Calculated properties

## BaCaZr2O6 (space group Imm2)
HSE06 results
electronic permittivity: 4.14
refractive index: 2.03
birefringence: 0.001
reflectance below the gap: 0.116
electronic polarisability: 17.1 Å³ per formula unit

## Ba3Ga4Si2 (space group C2/m, #12)
r2SCAN results
electron phonon coupling lambda: 0.67
three lowest branches share of lambda: 28 %
superconducting temperature: 2.6 K
superconducting temperature anisotropic: 2.8 K
superconducting temperature by McMillan's formula: 2.8 K
superconducting temperature by Allen and Dynes formula: 2.9 K

## MnHf2S4 (space group C2/m, #12)
r2SCAN results
volume: 19.2 Å³ per atom

## Pt3Si (space group I4/mcm)
r2SCAN results
electrons per atom (filled shells, Pt 5d): 9.0
band centre from the Fermi level (filled shells, Pt 5d): -3.91 eV
electrons per atom (filled shells, Si 3p): 2.6
band centre from the Fermi level (filled shells, Si 3p): -5.86 eV

## K3NdTb2S6 (space group C2/m)
r2SCAN+rVV10 shifted to the HSE06 gap results
refractive index at 589 nm (perpendicular to the ab plane): 2.18
refractive index at 589 nm (along b): 2.32
refractive index at 589 nm (along a): 2.32

## Zr4CO3 (space group P2/m)
r2SCAN results
mean distance from the O site to its 6 nearest neighbours: 2.332 Å

## Cs2MgH4 (space group I4/mmm, #139)
r2SCAN results
bulk over shear modulus: 1.42
longitudinal sound speed: 3.05 km/s
transverse sound speed: 1.84 km/s
mean sound speed: 2.03 km/s
Debye temperature: 225 K
minimum lattice thermal conductivity: 0.52 W/(m K)

## γ-TeO2, V(O) defect, 4a (0.23, 0.36, 0.54), allowed μi giving the lowest defect ΔHf
r2SCAN with HSE06 band edges results
remark: further charges may be stable
formation energy with Fermi level at valence band top (charge +2): -2.71 eV
formation energy with Fermi level at valence band top (charge +1): -0.61 eV
formation energy with Fermi level at valence band top (charge 0): 1.18 eV

## PtTeS (space group P3m1)
r2SCAN+D3(BJ) results
formation energy: -0.42 eV per atom

## I222 Ag2BaSnS4(010) on P63/m LaBr3(10-10)
r2SCAN+rVV10 with HSE06 band edges results
valence offset (film less substrate): 2.31 eV
conduction offset (film less substrate): -0.78 eV

## UO2Cl2 (space group Pnma), S on Cl's site
HSE06 results
transition level above valence band (+3/+1): 0.81 eV
transition level below conduction band (+3/+1): 2.62 eV
transition level above valence band (+1/0): 2.22 eV
transition level below conduction band (+1/0): 1.21 eV
transition level above valence band (0/-1): 2.45 eV
transition level below conduction band (0/-1): 0.98 eV

## Cd3Se2Te (space group I-4m2, #119)
PBEsol results
lowest optical phonon at the zone centre (negative if imaginary): 36.16 cm⁻¹
mean lattice thermal conductivity at 300 K: 4.420 W/(m K)
lattice thermal conductivity across the c axis at 300 K: 4.788 W/(m K)
mean lattice thermal conductivity at 300 K with a single isotope of each element: 4.482 W/(m K)

## Gd3AlC (space group Pm-3m, #221), -3.6% biaxial strain parallel to (001)
HSEsol results
lowest optical phonon at the zone centre (negative if imaginary): -257.7 cm⁻¹

## C5H5N5O (space group P21/c, #14)
r2SCAN+rVV10 results
field gradient Vzz (O): -12.3 ×10²¹ V/m²
field gradient's asymmetry (O): 0.85
quadrupole coupling size (O): 7.63 MHz
highest NQR line (O): 2.07 MHz

## Pd2AuAgSn4 (space group P-3m1, #164), constrained to the Pd2AuCuSn4 lattice
MACE-MPA-0 (machine-learned potential) results
bulk modulus: 104 GPa

## La2Cu4SnGe3 (space group P-4m2, #115)
r2SCAN results
field gradient Vzz (La): 5.53 ×10²¹ V/m²
field gradient's asymmetry (La): 0.23
quadrupole coupling size (La): 27.5 MHz
highest NQR line (La): 5.87 MHz
field gradient Vzz (Sn): -20.8 ×10²¹ V/m²
field gradient's asymmetry (Sn): 0.00

## Ca2NiZn2P3 (space group P63/mmc, #194)
r2SCAN results
bulk modulus: 81 GPa

## La2RuZn3 (space group R-3m, #166)
LDA results
density of states within about 0.4 eV of the Fermi level: 0.791 states/eV per atom

## P3221 SiO2(10-10) deposited on P63mc AlN(11-20)
r2SCAN+rVV10 results
shortest distance across: 1.74 Å

## MoRuCo (space group P63/mmc, #194), uniaxial [1-100] strain of +1.5%
PBEsol results
density of states within about 0.2 eV of the Fermi level: 0.669 states/eV per atom
energy relative to the unstrained cell: 3.538 meV/atom
uniaxial stress, positive in tension: 6.000 GPa

## BaW2TeO9 (space group P21, #4), T/K = 300
r2SCAN results
frequency below which heat is carried (50%): 39 cm-1
frequency below which heat is carried (90%): 275 cm-1

## Ge2ON2 (space group Cmc21, #36), V(O)⁰ defect, O-rich regime
r2SCAN results
unrelaxed formation energy: 4.30 eV
change of net moment: 0.0 μB

## Ti3Nb2MoB4 (space group Amm2, #38)
r2SCAN results
permittivity at 633 nm (ε1): 5.8
permittivity at 633 nm (ε2): 27

## C18H8B2N4O4 (space group P-1, #2)
r2SCAN+rVV10 results
electron effective mass: 3.40 electron masses